Compound & Symmetry & Method & Remark & Total magnetic moment per formula unit [Bohr magnetons] \\
\hline
WFeP & Pnma & r²SCAN & the magnetic order is undecided & 0.00 \\
BiTeO3F & P21 & r2SCAN+rVV10 & - & 0.00 \\
MnGa4 & Im-3m & vdW-DF3-opt2 & in its own antiferromagnetic order & 0.00 \\
La$_{2}$CuInSe$_{5}$ & Cmc2$_{1}$, #36 & r2SCAN+rVV10 & - & 0.00 \\
Cu$_{20}$TaO$_{12}$(AsO$_{4}$)$_{7}$ & P1, #1 & r2SCAN+U & - & 0.00 \\
Tl2BaMoBr8 & P2/m & r2SCAN+U+rVV10 & - & 2.00 \\
WIr$_{2}$Co & Amm2, #38 & SCAN & other calculations of this phase find no net moment & 1.25 \\
Mn$_{2}$SnN$_{3}$ & Cmc2$_{1}$, #36 & r²SCAN & - & 0.00 \\
SrCaMgP$_{2}$ & P3m1, #156 & r2SCANh & - & 0.00 \\
Ca$_{2}$YFe$_{4}$Cu$_{2}$Ge$_{6}$ & I4/mmm, #139 & r²SCAN & the magnetic order is undecided & 10.53 \\
MnAu$_{2}$ & I4/mmm, #139 & AM05 & - & 4.05 \\
NdCu2Ge2 (neodymium copper germanide) & I4/mmm, no. 139 & r²SCAN & 4f moments left out & 0.00 \\
FePtO$_{4}$ & I4$_{1}$md, #109 & r2SCAN+U & - & 1.00 \\
KAu$_{3}$Ga$_{4}$ & P4/mmm, #123 & r2SCAN+rVV10 & - & 0.00 \\
Mn$_{3}$Ni$_{12}$Au & P4/mmm, #123 & r²SCAN & - & 18.86 \\
Zr3Sb4O12 & Ccc2 & HSE06 & - & 0.00 \\
LaMn$_{2}$Sn$_{2}$ & I4/mmm, #139 & SCAN+rVV10 & - & 0.00 \\
TmMoO$_{4}$ & P$\bar{1}$, #2 & r²SCAN & 4f moments left out & 0.00 \\
V3Fe3B2C & P-62m & PBE & - & 0.80 \\
Sr$_{4}$CdSi$_{7}$ & Fmm2, #42 & r²SCAN & - & 0.00 \\
IrSn & Pm$\bar{3}$m, #221 & PBE & - & 0.00 \\
EuTiO$_{3}$ & Pm$\bar{3}$m, #221 & r2SCAN+D3 & in its own antiferromagnetic order & 0.00 \\
VRh$_{3}$Ge$_{2}$ & Pmn2$_{1}$, #31 & r²SCAN & - & 0.00 \\
Zn$_{2}$SiO$_{4}$ & I$\bar{4}$2d, #122 & r²SCAN & - & 0.00 \\